| Crystal | Symmetry | Functional | Result |
|---|---|---|---|
| NbSrO₃ | R3̄c | SevenNet-0 (machine-learned potential) | unit cell volume (hexagonal axes, Z = 6) 407.4 Å³ |
| Cu₆S₄SeTe | P3m1 | MACE-MPA-0 (machine-learned potential) | unit cell volume 235.4 Å³; number of atoms in the cell 12 |
| Al₅Ir₃ | P2/m | HSE | unit cell volume (Z = 1) 125.8 Å³; volume per atom 15.72 Å³ |
| Pt3PdNi2Si6 | Pmm2 | GGA-PBEsol | unit cell volume 160.1 Å³; number of atoms in the cell 12; volume per atom 13.34 Å³ |